DFT results

Compound; Space group; Functional; Remark; Result
BaAl2GeS6; P1, No. 1; r2SCAN; -; volume of the unit cell (10 atoms) 235.5 Å³
Hf2Si; P-62m, No. 189; PET-MAD-S 1.6 (machine-learned potential); -; "volume of the conventional unit cell (9 atoms) 169.3 Å³; volume per atom 18.81 Å³"
HfNb5C4; C2/m, No. 12; r2SCAN+SOC; -; "unit-cell volume 267.2 Å³; number of atoms in the cell 20"
WMoN2; P3m1, No. 156; PBE; -; "conventional cell volume 47.51 Å³; number of formula units Z 1"
W2PtSi5; P4/mmm, No. 123; PET-OMat-S (machine-learned potential); -; "volume of the conventional unit cell 114.5 Å³; number of atoms in the cell 8; volume per atom 14.31 Å³"
Cs4Ge(P2Se6)2; Pca21, No. 29; B3LYP; it relaxed far from the starting structure; "volume of the conventional unit cell 3347 Å³; number of atoms in the cell 84; volume per atom 39.85 Å³"
CoNi3Cu2; P3m1, No. 156; EAM (force field); -; "unit cell volume 67.45 Å³; number of formula units Z 1"
VSn2NbS8; P2/m, No. 10; PBE+D3(BJ); -; "cell volume 242.1 Å³; number of formula units Z 1"
InGaO3; Cm, No. 8; PBE+D3; -; "cell volume 249.1 Å³; number of atoms in the cell 20"
BaIr2P2; I4/mmm; PET-OMAD-S (machine-learned potential); -; "cell volume V 194.5 Å³; number of atoms in the cell 10; volume per atom 19.45 Å³"
SrHfV2O8; C2/c, No. 15; r2SCAN+U; -; "conventional cell volume 727.7 Å³; number of formula units Z 4"
CaIrP; I41md, No. 109; r2SCAN; -; "unit cell volume 229.4 Å³; number of atoms in the cell 12"